At the DFT-r2SCAN level, FeGe2Mn3 in Ibam shows a magnetic moment of 0.0 μB/atom.